Calculated properties

At the r2SCAN + spin-orbit coupling level, free holes in MoNa$_{5}$O$_{4}$N (#63) (remark: The holes are so heavy that they may hop rather than move in bands, which the calculation assumes) shows a highest power factor normalised by the relaxation time at 300 K of 4.5 ×10¹⁰ W/(m K² s), a highest power factor normalised by the relaxation time at 600 K of 7.4 ×10¹⁰ W/(m K² s) and a highest power factor normalised by the relaxation time at 900 K of 9.5 ×10¹⁰ W/(m K² s).
At the HSE06 + spin-orbit coupling level, negative charge carriers (e⁻) in ScKH$_{2}$As$_{2}$O$_{8}$ (#15) shows a highest power factor normalised by the relaxation time at 300 K of 3.0 ×10¹⁰ W/(m K² s), a highest power factor normalised by the relaxation time at 600 K of 8.1 ×10¹⁰ W/(m K² s) and a highest power factor normalised by the relaxation time at 900 K of 14 ×10¹⁰ W/(m K² s).
At the HSE06 + spin-orbit coupling level, free holes in CdSrK$_{2}$Sb$_{2}$ (#26) shows a highest power factor normalised by the relaxation time at 300 K of 3.7 ×10¹⁰ W/(m K² s), a highest power factor normalised by the relaxation time at 600 K of 10 ×10¹⁰ W/(m K² s) and a highest power factor normalised by the relaxation time at 900 K of 16 ×10¹⁰ W/(m K² s).
At the HSE06 + spin-orbit coupling level, electrons in Ca3Cu2Zn2P4 (P-3m1) shows a peak relaxation-time-normalized power factor at 300 K with S at least 100 μV K⁻¹ in absolute value of 13 ×10¹⁰ W/(m K² s).
According to HSE06 + spin-orbit coupling, negative charge carriers (e⁻) in ZnAg$_{2}$SiS$_{4}$ (#31) has a highest power factor normalised by the relaxation time at 300 K of 2.0 ×10¹⁰ W/(m K² s), a highest power factor normalised by the relaxation time at 600 K of 5.3 ×10¹⁰ W/(m K² s) and a highest power factor normalised by the relaxation time at 900 K of 9.6 ×10¹⁰ W/(m K² s).
According to r2SCAN + spin-orbit coupling, free holes in Ir$_{2}$S$_{3}$ (#60) (remark: The undoped crystal's own electrons and holes change the coefficient by 10 μV/K or more up to 10¹⁸ per cm³ at 900 K, and the second set's often at heavier doping and lower temperature too. Those values hang on the gap, and on giving electrons and holes the same relaxation time. r2SCAN usually makes a gap too narrow) has a highest power factor normalised by the relaxation time at 300 K of 10 ×10¹⁰ W/(m K² s), a highest power factor normalised by the relaxation time at 600 K of 25 ×10¹⁰ W/(m K² s) and a highest power factor normalised by the relaxation time at 900 K of 37 ×10¹⁰ W/(m K² s).
According to r2SCAN + spin-orbit coupling, free holes in K$_{3}$B$_{6}$O$_{10}$Cl (#160) (remark: The holes are so heavy that they may hop rather than move in bands, which the calculation assumes) has a highest power factor normalised by the relaxation time at 300 K of 2.6 ×10¹⁰ W/(m K² s), a highest power factor normalised by the relaxation time at 600 K of 3.9 ×10¹⁰ W/(m K² s) and a highest power factor normalised by the relaxation time at 900 K of 4.4 ×10¹⁰ W/(m K² s).
According to r2SCAN + spin-orbit coupling, holes in CuScSb2S5 (Cmc21) (remark: The undoped crystal's own electrons and holes change the coefficient by 10 μV/K or more up to 10¹⁸ per cm³ at 900 K, and the second set's often at heavier doping and lower temperature too. Those values hang on the gap, and on giving electrons and holes the same relaxation time. r2SCAN usually makes a gap too narrow. HSE06 gives these bands a gap of 1.53 eV) has a highest power factor normalised by the relaxation time at 300 K of 6.9 ×10¹⁰ W/(m K² s), a highest power factor normalised by the relaxation time at 600 K of 14 ×10¹⁰ W/(m K² s) and a highest power factor normalised by the relaxation time at 900 K of 23 ×10¹⁰ W/(m K² s).
According to r2SCAN + spin-orbit coupling, free holes in C$_{2}$H$_{6}$N$_{4}$NaO$_{4}$P (#15) (remark: The holes are so heavy that they may hop rather than move in bands, which the calculation assumes) has a highest power factor normalised by the relaxation time at 300 K of 6.6 ×10¹⁰ W/(m K² s), a highest power factor normalised by the relaxation time at 600 K of 6.6 ×10¹⁰ W/(m K² s) and a highest power factor normalised by the relaxation time at 900 K of 6.5 ×10¹⁰ W/(m K² s).
According to r2SCAN + spin-orbit coupling, electrons in TlTbS2 (R-3m) has a highest power factor normalised by the relaxation time at 300 K of 18 ×10¹⁰ W/(m K² s), a highest power factor normalised by the relaxation time at 600 K of 59 ×10¹⁰ W/(m K² s) and a highest power factor normalised by the relaxation time at 900 K of 95 ×10¹⁰ W/(m K² s).
At the HSE06 + spin-orbit coupling level, negative charge carriers (e⁻) in Y$_{2}$SrSi$_{3}$O$_{10}$ (#2) shows a highest power factor normalised by the relaxation time at 300 K of 2.8 ×10¹⁰ W/(m K² s), a highest power factor normalised by the relaxation time at 600 K of 7.7 ×10¹⁰ W/(m K² s) and a highest power factor normalised by the relaxation time at 900 K of 13 ×10¹⁰ W/(m K² s).
At the r2SCAN + spin-orbit coupling level, negative charge carriers (e⁻) in ZnCu$_{2}$GeSe$_{2}$S$_{2}$ (#31) (remark: The undoped crystal's own electrons and holes change the coefficient by 10 μV/K or more up to 10¹⁸ per cm³ at 900 K, and the second set's often at heavier doping and lower temperature too. Those values hang on the gap, and on giving electrons and holes the same relaxation time. r2SCAN usually makes a gap too narrow. HSE06 gives these bands a gap of 1.45 eV) shows a highest power factor normalised by the relaxation time at 300 K of 6.0 ×10¹⁰ W/(m K² s), a highest power factor normalised by the relaxation time at 600 K of 17 ×10¹⁰ W/(m K² s) and a highest power factor normalised by the relaxation time at 900 K of 29 ×10¹⁰ W/(m K² s).